{"compound": "NaEuCu₂F₈", "space_group": "I422", "system": "300 K", "method": "r2SCAN", "phonon frequency at which cumulative κ_lat reaches 50% of the total [cm^-1]": 49, "phonon frequency at which cumulative κ_lat reaches 90% of the total [cm^-1]": 144}
{"compound": "orthorhombic NdCrO₃", "system": "300 K", "method": "r2SCAN+U", "phonon frequency at which cumulative κ_lat reaches 50% of the total [cm^-1]": 59, "phonon frequency at which cumulative κ_lat reaches 90% of the total [cm^-1]": 234}
{"compound": "Ni₂MnTi₃(PO₄)₆", "space_group": "R3", "system": "600 K", "method": "r2SCAN+U", "phonon frequency at which cumulative κ_lat reaches 50% of the total [cm^-1]": 57, "phonon frequency at which cumulative κ_lat reaches 90% of the total [cm^-1]": 202}
{"compound": "Zr2TiPd4Sb4", "space_group": "I-42m", "system": "at 300 K", "method": "r2SCAN", "phonon frequency at which cumulative κ_lat reaches 50% of the total [cm^-1]": 43, "phonon frequency at which cumulative κ_lat reaches 90% of the total [cm^-1]": 93}
{"compound": "alpha-quartz BeF₂", "space_group": "P3₁21", "system": "300 K", "method": "r2SCAN", "phonon frequency at which cumulative κ_lat reaches 90% of the total [cm^-1]": 458}
{"compound": "BiAlTeO₆", "space_group": "P3̄1c", "system": "600 K", "method": "r2SCAN", "phonon frequency at which cumulative κ_lat reaches 50% of the total [cm^-1]": 69, "phonon frequency at which cumulative κ_lat reaches 90% of the total [cm^-1]": 355}
{"compound": "AgAlCl₅", "space_group": "C2/c", "system": "300 K", "method": "r2SCAN+rVV10", "phonon frequency at which cumulative κ_lat reaches 50% of the total [cm^-1]": 33, "phonon frequency at which cumulative κ_lat reaches 90% of the total [cm^-1]": 211}
{"compound": "PbCrO(BO₃)", "space_group": "Pnma", "system": "600 K", "method": "r2SCAN+U", "phonon frequency at which cumulative κ_lat reaches 50% of the total [cm^-1]": 42, "phonon frequency at which cumulative κ_lat reaches 90% of the total [cm^-1]": 253}
{"compound": "Ba₃CoRu₂O₉", "space_group": "P3̄m1", "system": "300 K", "method": "r2SCAN+U", "phonon frequency at which cumulative κ_lat reaches 50% of the total [cm^-1]": 66, "phonon frequency at which cumulative κ_lat reaches 90% of the total [cm^-1]": 191}
{"compound": "Sr₃RuO₆", "space_group": "R3̄", "system": "300 K", "method": "r2SCAN", "phonon frequency at which cumulative κ_lat reaches 50% of the total [cm^-1]": 47, "phonon frequency at which cumulative κ_lat reaches 90% of the total [cm^-1]": 118}
{"compound": "CoCr₂Se₃S", "space_group": "Cm", "system": "300 K", "method": "r2SCAN", "phonon frequency at which cumulative κ_lat reaches 50% of the total [cm^-1]": 61, "phonon frequency at which cumulative κ_lat reaches 90% of the total [cm^-1]": 131}
{"compound": "Ni2W(CN)8", "space_group": "I4/mcm", "system": "at 300 K", "method": "r2SCAN", "phonon frequency at which cumulative κ_lat reaches 50% of the total [cm^-1]": 45}
{"compound": "ordered GeTe₀.₅Se₀.₅", "space_group": "R3m", "system": "600 K", "method": "r2SCAN+rVV10", "phonon frequency at which cumulative κ_lat reaches 50% of the total [cm^-1]": 46, "phonon frequency at which cumulative κ_lat reaches 90% of the total [cm^-1]": 86}
{"compound": "MgV4S8", "space_group": "F-43m", "system": "at 600 K", "method": "r2SCAN", "phonon frequency at which cumulative κ_lat reaches 50% of the total [cm^-1]": 57, "phonon frequency at which cumulative κ_lat reaches 90% of the total [cm^-1]": 101}
{"compound": "TmBi₂O₄Br", "space_group": "P4/mmm", "system": "600 K", "method": "r2SCAN", "phonon frequency at which cumulative κ_lat reaches 50% of the total [cm^-1]": 58, "phonon frequency at which cumulative κ_lat reaches 90% of the total [cm^-1]": 323}
{"compound": "Ca₂MgMoO₆", "space_group": "P2₁/c", "system": "600 K", "method": "r2SCAN", "phonon frequency at which cumulative κ_lat reaches 50% of the total [cm^-1]": 77, "phonon frequency at which cumulative κ_lat reaches 90% of the total [cm^-1]": 273}